First-principles data

- monoclinic Ge4HfNi4Ti2Zr (space group Pm, no. 6): LDA harmonic mean of the directional hole effective masses 0.735 m_0
- Sr3GeO5 (space group I4cm): HSE06 calculated bandgap energy 4.4 eV
- orthorhombic FeInSe3U (space group Cmcm, no. 63): r2SCAN+rVV10 magnetic moment at the Fe site 3.13 μ_B, magnetic moment at the U site -2.18 μ_B
- monoclinic Ga9Pd3Y2 (space group C2/c, no. 15): r2SCAN principal EFG component Vzz at the Y site 0.48 ×10²¹ V/m², Y-site field-gradient asymmetry parameter 0.57
- orthorhombic Cu4Ge4Y3 (space group Immm, no. 71): r2SCAN N_4d(EF) of Y in states/(eV·Y atom) 0.32, N_3d(EF) of Cu in states/(eV·Cu atom) 0.082, N_4s(EF) of Ge in states/(eV·Ge atom) 0.011, N_4p(EF) of Ge in states/(eV·Ge atom) 0.17
- orthorhombic CdCu2Se2SnTe2 (space group Fmm2, no. 42), hole transport: r2SCAN+SOC (remark: The undoped crystal's own electrons and holes change the coefficient by 10 μV/K or more up to 10¹⁹ per cm³ at 300 K, up to 10²⁰ at 600 K and up to 10²⁰ at 900 K, and the second set's often at heavier doping and lower temperature too. Those values, of which some even have their sign reversed, hang on the overlap, and on giving electrons and holes the same relaxation time. r2SCAN can close a real gap. HSE06 gives these bands a gap of 0.39 eV) maximum power factor per unit relaxation time (PF/τ) for Seebeck magnitudes ≥ 100 μV/K at 300 K 4.1 ×10¹⁰ W/(m K² s), maximum power factor per unit relaxation time (PF/τ) for Seebeck magnitudes ≥ 100 μV/K at 600 K 25 ×10¹⁰ W/(m K² s)
- monoclinic MgRbSnTe3 (space group P21/m, no. 11): r2SCAN+rVV10 N_5s(EF) of Sn in states/(eV·Sn atom) 0.48, N_5p(EF) of Sn in states/(eV·Sn atom) 0.069, N_5s(EF) of Te in states/(eV·Te atom) 0.006, N_5p(EF) of Te in states/(eV·Te atom) 0.45
- Bi3SbO4F4 (space group Cm): LDA (remark: doubtful) harmonic mean of the directional hole effective masses 2.688 m_0
- rhombohedral Co2Fe2Ga (space group R-3m, no. 166): PBEsol magnetization M 1.5 μB/atom
- orthorhombic Ag2GeS4Sr (space group I222, no. 23): r2SCAN effective e33 along the optimum direction 0.11 C/m2, maximum d33 over all directions 2.9 pC/N, maximum piezoelectric strain constant in shear 8.9 pC/N, absolute value of the hydrostatic piezoelectric modulus dh 0.0 pC/N, largest longitudinal open-circuit electric field per unit uniaxial stress 25.5 mV m/N, maximum thickness-mode electromechanical coupling coefficient k_t² 0.1 %
- tetragonal OSeZn2 (space group I-42d, no. 122), electrons in the conduction band: r2SCAN+SOC Seebeck coefficient at 600 K and a carrier concentration of 1e+18 cm⁻³ -330 μV K⁻¹, Seebeck coefficient at 600 K and a carrier concentration of 1e+19 cm⁻³ -152 μV K⁻¹, Seebeck coefficient at 600 K and a carrier concentration of 1e+20 cm⁻³ -47 μV K⁻¹
- monoclinic Ca3IrO6Sr (space group C2, no. 5): r2SCAN square root of the a-axis mean-square displacement of Sr at 298 K 0.075 Å, RMS atomic displacement (Sr, b axis, 298 K) 0.076 Å, rms thermal displacement of Sr atoms parallel to c at 298 K 0.073 Å, square root of the a-axis mean-square displacement of Ca at 298 K 0.078 Å, RMS atomic displacement (Ca, b axis, 298 K) 0.089 Å, rms thermal displacement of Ca atoms parallel to c at 298 K 0.085 Å
- rhombohedral Au3Pt2 (space group R-3m, no. 166): MACE-MPA-0 (machine-learned potential) V/N 17 A^3/atom
- KInTe2 (space group I4/mcm), (100) surface: r2SCAN+rVV10 valence band maximum below the vacuum level 5.6 eV
- triclinic Cd2CuO8P2 (space group P-1, no. 2), (001) surface plane, t_film = 19.5 Å: PBEsol surface energy 0.4 J/m²
- monoclinic Br2O3Sb2Sn (space group P21/m, no. 11): r2SCAN+rVV10 number of 5s electrons per tin atom in filled states 1.7, barycentre of the filled part of the Sn 5s band referenced to the valence band edge Ev -4.12 eV, number of 5p electrons per tin atom in filled states 1.2, barycentre of the filled part of the Sn 5p band referenced to the valence band edge Ev -2.77 eV, number of 5s electrons per antimony atom in filled states 1.6, barycentre of the filled part of the Sb 5s band referenced to the valence band edge Ev -6.70 eV
- triclinic Fe3Mn12NaNiO36W6 (space group P1, no. 1): r2SCAN+U shear modulus of elasticity 55 GPa, tensile modulus 145 GPa
- InAlAs2 (space group P3m1): HSE06 calculated bandgap energy 1.1 eV
- orthorhombic Co3Ga4Ru (space group Pmmm, no. 47): r2SCAN Drude plasma frequency 3.84 eV, Fermi velocity vF (rms) 5.21 ×10⁵ m/s, product of resistivity and mean free path 18.4 ×10⁻¹⁶ Ω m², ωp,min 3.22 eV, maximum plasma frequency 4.41 eV, product of bulk resistivity and mean free path (ρ0λ) along the optimal axis 14.7 ×10⁻¹⁶ Ω m²
- monoclinic strontium gallate (space group P21/c, no. 14), (100) surface plane, O termination above Sr, from the bulk band edges: HSE06 valence band maximum below the vacuum level 7.1 eV
- hexagonal FeSb2Tb6 (space group P-62m, no. 189): r2SCAN+rVV10 (remark: 4f levels left out) D(EF) with spin-orbit interaction 0.73 per eV per atom
- O3-NaO2Rh (space group R-3m, no. 166), at 600 kelvin: r2SCAN κL along a 22 W/(m·K), lattice thermal conductivity κl in the b direction 22 W/(m·K), c-axis phonon thermal conductivity kph 4.0 W/(m·K)
- tetragonal Al5IrMg (space group P4/mmm, no. 123): r2SCAN worst-axis resistivity scaling figure of merit ρ0 × λ 17.8 ×10⁻¹⁶ Ω m²
- trigonal Al6GaInN8 (space group P3m1, no. 156): WC harmonic mean of the directional hole effective masses 0.780 m_0